First-principles data

| compound | symmetry | method | result |
|---|---|---|---|
| intermetallic Pt₂NiRu₅ | I4/mmm | DFT (PBEsol) | unit cell volume (16 atoms) 214.8 Å³ |
| tungsten silicide WSi | P2₁3 | DFT-LDA | conventional cell volume 112.0 Å³; number of formula units Z 4; volume per atom 14.01 Å³ |
| zinc sulfide ZnS | P6₂22 | PBE+D3 | unit cell volume (Z = 3) 108.3 Å³; volume per atom 18.06 Å³ |
| InHf₄B₂P | P6̄m2 | HSE06 hybrid DFT | volume of the unit cell 141.6 Å³; number of atoms in the cell 8; volume per atom 17.70 Å³ |
| Ta₄CSe₅ | C2/m | r2SCAN meta-GGA | volume of the unit cell (Z = 2) 387.6 Å³ |
| intermetallic HfTi₂ | P6̄m2 | AM05 | unit cell volume (Z = 1) 54.23 Å³; volume per atom 18.08 Å³ |
| intermetallic ZrNbW₄ | F4̄3m | LAK | volume of the unit cell 440.8 Å³; number of formula units Z 4 |
| intermetallic Dy₆Mn₂₃ | Fm3̄m | r2SCAN meta-GGA | cell volume 2057 Å³; number of formula units Z 4 |
| cobalt zirconium bromide CoZr₆Br₁₅ | Im3̄m | r2SCAN+rVV10 | cell volume V (Z = 2) 1214 Å³ |
| cesium rubidium lithium sulfide CsRbLi₂S₂ | P4mm | DFT (PBEsol) | volume of the unit cell (6 atoms) 144.3 Å³ |
| lithium barium tungsten oxide Li₂BaW₂O₈ | P3̄ | r2SCAN meta-GGA | unit cell volume (13 atoms) 225.8 Å³ |
| Ti₆BSb₂ | P6̄2m | r2SCAN meta-GGA | volume of the unit cell (Z = 1) 150.0 Å³ |